Simulation summary

Mn3NiSi [Cm] by DFT (r2SCAN) -> volume of the unit cell (10 atoms) 125.3 Å³, volume per atom 12.53 Å³
CaCdBr2 [R-3m] by MS-PBEl (remark: doubtful: it relaxed to a cell whose proportions differ from the given one's by over 8%) -> volume of the unit cell (hexagonal axes, 12 atoms) 608.5 Å³
P$_{4}$As [I4/mmm, #139] by MACE-MPA-0 (machine-learned potential) -> volume of the unit cell 177.0 Å³, number of atoms in the cell 10
Y3NTe3 [P21/c] by hybrid DFT (HSE06) -> volume of the unit cell (28 atoms) 792.4 Å³
GaScO3 [R-3c] by DFT (r2SCAN) -> volume of the unit cell (hexagonal axes, 30 atoms) 347.8 Å³
ordered Mg$_{0.5}$Cd$_{0.5}$Ge$_{2}$ [P2/m, #10] by hybrid DFT (HSE06) -> volume of the unit cell (6 atoms) 131.4 Å³, volume per atom 21.90 Å³
orthorhombic InS by SevenNet-0 (machine-learned potential) (remark: doubtful: it relaxed to a cell whose proportions differ from the given one's by over 8%) -> volume of the unit cell 207.6 Å³, number of atoms in the cell 8
MnIrCoPb [Imm2, #44] by DFT (PBEsol) -> volume of the unit cell 119.8 Å³, number of formula units Z 2, volume per atom 14.97 Å³
Li4GeSe4 [P-43m] by HSEsol -> volume of the unit cell 185.3 Å³, number of formula units Z 1
Y$_{3}$Al [Pm$\bar{3}$m, #221] by DFT (r2SCAN) -> volume of the unit cell (Z = 1) 110.2 Å³, volume per atom 27.55 Å³
Co$_{2}$Ga$_{2}$Sn [P$\bar{3}$m1, #164] by DFT (r2SCAN) -> volume of the unit cell (Z = 1) 73.85 Å³, volume per atom 14.77 Å³
ZrSeH$_{2}$ [R3m, #160] by PET-OMAD-S (machine-learned potential) -> volume of the unit cell (hexagonal axes) 142.4 Å³, number of atoms in the cell 12, volume per atom 11.87 Å³